First-principles data

| Formula | Space group | Theory | Remark | Total spin moment [μB per formula unit] |
|---|---|---|---|---|
| MgMn | Pm-3m | WC | not the ground state | 2.96 |